r2SCAN+rVV10 gives monoclinic Bi₂NbO₈Ta in C2, no. 5 a formation energy from the elements of -2.39 eV/atom.
r2SCAN+rVV10 gives rhombohedral AgS₂Sc in R3̄m, no. 166 a formation energy from the elements of -1.41 eV/atom.